{"formula": "GaBa2AsTe5", "sg": "Cmc21, orthorhombic", "xc": "r2SCAN+rVV10", "electron density of states mass [m_e]": 0.27, "effective density of conduction states at 300 K [per cm³]": 3.6e+18, "distance to the next conduction band [eV]": 0.19, "hole mass [m_e]": 0.54, "hole density of states mass [m_e]": 1.7, "effective density of valence states at 300 K [per cm³]": 5.7e+19}
{"formula": "Mg2Te2O7", "sg": "Cm", "case": "Te vacancy, site 2a at 0.72 0 0.37, in equilibrium with the phases into which the crystal would decompose", "xc": "r2SCAN with HSE06 band edges", "formation energy with Fermi level at valence band top (charge +2) [eV]": 4.07, "formation energy with Fermi level at valence band top (charge +1) [eV]": 3.71, "formation energy with Fermi level at valence band top (charge 0) [eV]": 6.38, "formation energy with Fermi level at valence band top (charge -1) [eV]": 7.62, "formation energy with Fermi level at valence band top (charge -2) [eV]": 10.25}
{"formula": "hexagonal MoTe2(0001)/orthorhombic CaSc2O4(100)", "xc": "r2SCAN+rVV10", "work of separation [J/m²]": 0.365, "shortest distance across [Å]": 3.15, "interface dipole [eV]": 0.303}
{"formula": "CeCr4Al8", "sg": "I4/mmm", "xc": "DFT-r2SCAN", "elastic constant (C11) [GPa]": 224, "elastic constant (C12) [GPa]": 20.9, "elastic constant (C13) [GPa]": 35.0, "elastic constant (C33) [GPa]": 178, "elastic constant (C44) [GPa]": 86.4, "elastic constant (C66) [GPa]": 71.1}
{"formula": "ScZn3", "sg": "P63/mmc", "xc": "DFT-r2SCAN", "quadrupole coupling size (Zn) [MHz]": 9.44, "highest NQR line (Zn) [MHz]": 2.53}
{"formula": "InPt2Sr", "sg": "Pmma, orthorhombic", "xc": "DFT-r2SCAN", "width of hyperbolic range [eV]": 0.00, "mean interband ε2 from 800 to 2500 nm": 29}
{"formula": "Hg2Ca3Se5", "sg": "I-4m2, tetragonal", "xc": "r2SCAN+rVV10", "density [g/cm³]": 4.70, "energy above competing phases [meV/atom]": 237, "cohesive energy [eV/atom]": 3.42}
{"formula": "Ca3BN3", "sg": "P4/mmm, tetragonal", "case": "valence-band holes", "xc": "HSE06 with spin–orbit coupling", "highest power factor over relaxation time (300 K) [×10¹⁰ W/(m K² s)]": 14, "highest power factor over relaxation time (600 K) [×10¹⁰ W/(m K² s)]": 28, "highest power factor over relaxation time (900 K) [×10¹⁰ W/(m K² s)]": 40}
{"formula": "SnGe2As4", "sg": "P-42m, tetragonal", "xc": "r2SCAN+rVV10", "energy above hull [meV/atom]": 54, "cohesive energy [eV/atom]": 3.42, "density [g/cm³]": 5.44, "formation energy with spin-orbit coupling [eV/atom]": -0.013}
{"formula": "Ti3NbRh2", "sg": "P4/mmm", "xc": "DFT-r2SCAN", "absorption of a small sphere in water (400 to 700 nm) [μm²/μm³]": 12, "absorption of a small sphere in water (700 to 1350 nm) [μm²/μm³]": 3.9}
{"formula": "SnBeCu2S4", "sg": "I-42m, tetragonal", "case": "Sn vacancy (V_Sn), under the most favorable growth conditions for the defect", "xc": "r2SCAN with HSE06 band edges", "remark": "further charges may be stable", "formation energy with Fermi level in mid gap [eV]": 3.55}
{"formula": "Ta7CaO9", "sg": "P4/mmm, tetragonal", "xc": "rSCAN", "remark": "doubtful: it includes the strain energy of another functional's geometry", "formation energy [eV/atom]": -2.48}
{"formula": "BiCu(PO4)2", "sg": "P21/m", "xc": "DFT-r2SCAN", "bulk over shear modulus": 1.16, "longitudinal sound speed [km/s]": 3.48, "transverse sound speed [km/s]": 2.20, "mean sound speed [km/s]": 2.43, "Debye temperature [K]": 308, "minimum lattice thermal conductivity [W/(m K)]": 0.80}
{"formula": "In16BeCd7Br32", "sg": "C2/m, monoclinic", "xc": "HSEsol", "calculated band gap with spin-orbit coupling [eV]": 2.45, "density [g/cm³]": 4.91, "energy above competing phases [meV/atom]": 36}
{"formula": "ordered crystalline ZnGaInO4", "sg": "P2/m, monoclinic", "case": "interstitial He diffusion, q = 0", "xc": "DFT-r2SCAN", "migration barrier (along [0 1 0]) [eV]": 1.15, "upper bound on the migration barrier (within the (0 0 1) plane) [eV]": 1.27, "upper bound on the migration barrier (in all three dimensions) [eV]": 2.61}
{"formula": "a-Ge39Si11S50 (at.%)", "xc": "r2SCAN+rVV10", "remark": "a learned potential made the glass; its conductivities tend to be high", "Cahill-Pohl minimum thermal conductivity at 300 K [W/(m K)]": 0.47, "Cahill-Pohl minimum thermal conductivity at high temperature [W/(m K)]": 0.49, "longitudinal speed of sound [km/s]": 3.44, "transverse speed of sound [km/s]": 1.96}
{"formula": "Al3GaBAs5", "sg": "R3m, rhombohedral", "case": "-0.75% (0001) biaxial strain", "xc": "PET-OMat-S (machine-learned potential)", "remark": "without LO-TO splitting", "highest zone-center phonon frequency [cm-1]": 622}
{"formula": "HfSi/Si(001) interface, with Y segregation", "xc": "r2SCAN with HSE06 band edges", "remark": "this method failed its lab check", "electron barrier [eV]": 0.37, "hole barrier [eV]": 0.75}
{"formula": "Ge0.933Cr0.067Te", "sg": "R3m", "case": "random alloy", "xc": "r2SCAN+rVV10", "volume [Å³/atom]": 26.6}
{"formula": "AlInIr2", "sg": "P4/mmm, tetragonal", "xc": "DFT-r2SCAN", "plasma frequency [eV]": 6.03, "rms Fermi velocity [×10⁵ m/s]": 8.14, "resistivity times mean free path [×10⁻¹⁶ Ω m²]": 11.9, "lowest plasma frequency [eV]": 5.74, "highest plasma frequency [eV]": 6.58, "resistivity times mean free path along best axis [×10⁻¹⁶ Ω m²]": 8.34}
{"formula": "MgNa2SiSe4", "sg": "I-42m, tetragonal", "xc": "N12", "lowest optical phonon at the zone centre (negative if imaginary) [cm⁻¹]": 82.82, "mean electronic relative permittivity": 5.487, "long-wavelength refractive index (mean over directions)": 2.342, "birefringence (extraordinary less ordinary index)": 0.141}
{"formula": "CrCuSrS3", "sg": "P21/m, monoclinic", "case": "at 300 kelvin", "xc": "DFT-r2SCAN", "lattice thermal conductivity within one 100 nm grain (a) [W/(m K)]": 1.2, "lattice thermal conductivity within one 100 nm grain (b) [W/(m K)]": 3.2, "lattice thermal conductivity within one 100 nm grain (c) [W/(m K)]": 1.6}
{"formula": "AlIn2Ag", "sg": "R3m, rhombohedral", "xc": "DFT-r2SCAN", "interband ε2 (0.5 eV)": 140, "interband ε2 (0.75 eV)": 88, "interband ε2 (1 eV)": 56, "interband ε2 (1.25 eV)": 40, "interband ε2 (1.5 eV)": 35, "interband ε2 (2 eV)": 30}
{"formula": "Y2Au15In2", "sg": "R-3m", "xc": "DFT-r2SCAN", "volume [Å³/atom]": 20.0}
{"formula": "8-MnP4", "case": "Ni substitutional on Mn (Ni_Mn)", "xc": "the study of a defect (r2SCAN, along one configuration coordinate)", "width of the defect's emission band at half its height, at 300 K [eV]": 0.18, "defect's Huang-Rhys factor": 2.7}
{"formula": "AlCaAsO4", "sg": "Ccc2, orthorhombic", "xc": "DFT-HSE06", "calculated band gap [eV]": 4.61}
{"formula": "beta-CrPO4", "xc": "PBEsol+U", "strongest infrared line [cm-1]": 831, "strongest infrared line's intensity [km/mol]": 1582, "total infrared intensity [km/mol]": 5663, "highest polar longitudinal frequency [cm-1]": 1174}
{"formula": "orthorhombic Sr3As4(110)/cubic SrO(100) heterostructure", "xc": "r2SCAN+rVV10 with HSE06 band edges", "valence offset (film less substrate) [eV]": 2.05, "conduction offset (film less substrate) [eV]": -1.60}
{"formula": "BiCu6SbSe8", "sg": "Amm2, orthorhombic", "xc": "DFT-r2SCAN", "formation energy [eV/atom]": -0.19}
{"formula": "TeAsI", "sg": "Cm, monoclinic", "case": "Pm-type order, 50% pairs of dissimilar atoms", "xc": "HSE06+D3", "density [g/cm³]": 5.747, "mean distance to the nearest neighbour [Å]": 2.857}
{"formula": "RbBS3", "sg": "P21/c, monoclinic", "xc": "DFT-r2SCAN", "shear modulus [GPa]": 10.8, "Young's modulus [GPa]": 27.3, "Poisson ratio": 0.26, "density [g/cm³]": 2.67, "hydrostatic bulk modulus [GPa]": 16.9, "universal anisotropy index": 2.6}
{"formula": "AlZn5Cu6", "sg": "Cmmm, orthorhombic", "xc": "DFT-r2SCAN", "density of states within about 0.4 eV of the Fermi level [states/eV per atom]": 0.222}